Calculated properties

With HSE06 with spin–orbit coupling, we obtain for hole transport in bismuth zinc titanate in Cm, no. 8 a Seebeck coefficient at 600 K and a carrier concentration of 1e+18 cm⁻³ of 614 μV/K, a Seebeck coefficient at 600 K and a carrier concentration of 1e+19 cm⁻³ of 416 μV/K, a Seebeck coefficient at 600 K and a carrier concentration of 1e+20 cm⁻³ of 218 μV/K and a Seebeck coefficient at 600 K and a carrier concentration of 1e+21 cm⁻³ of 51 μV/K.
With GFN1-xTB (tight binding), we obtain for InAl4NAs4 in R3m, no. 160 (remark: without LO-TO splitting) a highest Γ-point phonon frequency of 580 cm⁻¹.
With DFT-r2SCAN, we obtain for La3Zn4In7 in C2/m, no. 12 a density of electronic states at ε_F of 0.40 per eV per atom.
With DFT-r2SCAN, we obtain for BaAg6P2 in P4/mmm a mean Bader effective charge Q_B of Ba of 1.39 e, a mean Bader effective charge Q_B of Ag of 0.03 e and a mean Bader effective charge Q_B of P of -0.78 e.
With r2SCAN+SOC, we obtain for MoAl5 in R-3c, no. 167 a DOS within ~0.4 eV of E_F of 0.243 states/eV per atom.
With DFT-HSE06, we obtain for BaAu2SnS2Se2 in C2, no. 5 a mean atomic volume of 28.8 Å³ per atom.
With MACE-MPA-0+D3(BJ) (machine-learned potential), we obtain for Mg8TiSi3Se16 in Pm a mean atomic volume of 23.0 Å³ per atom.
Calculations on Cu2GaSeS2 in Cc, no. 9 with DFT-r2SCAN yield a stiffness coefficient c44 of 22.3 GPa, a stiffness coefficient c55 of 26.3 GPa, a stiffness coefficient c66 of 35.2 GPa, a stiffness coefficient c15 of 11.8 GPa, a stiffness coefficient c25 of -12.5 GPa and a stiffness coefficient c35 of -0.4 GPa.
With DFT-HSE06, we obtain for Mg30ZnMnO32 in P4/mmm, no. 123 a max abs(m) in Mn atomic spheres of 4.19 μ_B.
Calculations on CdCo3Ge2 in P6/mmm, no. 191 with DFT (LDA) yield a mean atomic volume of 13.9 Å³ per atom.
Calculations on the (312) surface of Ta6InSb in Pm-3 with DFT-r2SCAN yield a surface formation energy of 2.15 J m⁻².
With DFT-r2SCAN, we obtain for ZrPd6Au in P4/mmm, no. 123 an interband contribution to ε_2 at 0.5 eV of 50, an interband contribution to ε_2 at 0.75 eV of 37, an interband contribution to ε_2 at 1 eV of 45, an interband contribution to ε_2 at 1.25 eV of 25, an interband contribution to ε_2 at 1.5 eV of 18 and an interband contribution to ε_2 at 2 eV of 27.
Calculations on Tb on Ta's site in TbTaO4 in C2/c with r2SCAN with HSE06 band edges (remark: further charges may be stable) yield a zero-phonon line energy E_ZPL for capture of an electron by the defect with charge -1 of 4.13 eV, a relaxation energy for electron capture in charge state -1 of 1.08 eV, an average phonon energy for electron capture in charge state -1 of 47 meV, a lower bound on the Huang–Rhys factor S for electron capture in charge state -1 of 22.7, a configuration-coordinate crossing-point barrier for electron capture by the -1 charge state of 2.16 eV and a luminescence peak if a centre of charge -1 captures an electron radiatively of 3.05 eV.
With DFT-r2SCAN, we obtain for a random mixed crystal of GeSn (Sn fraction 0.111) in Fd-3m, no. 227 a formation energy from the elements of 0.03 eV per atom.
With DFT-PBEsol, we obtain for Ba2BiTaO6 in R-3 (at 3 GPa) a lowest ω_opt(Γ) (< 0 if imaginary) of 24.46 cm⁻¹, a ⟨ε_∞⟩ of 5.704, a direction-averaged n(0) of 2.388 and a birefringence Δn (n_e − n_o) of -0.030.
With DFT-r2SCAN, we obtain for MgCrIr4Ga2 in P4/mmm, no. 123 an EFG V_zz (Mg) of -0.06 ×10²¹ V/m², an asymmetry parameter η of the Mg EFG tensor of 0.21, a Mg quadrupolar coupling constant C_Q (absolute value) of 0.303 MHz, a highest NQR transition frequency for Mg of 0.090 MHz and an asymmetry parameter η of the Cr EFG tensor of 0.93.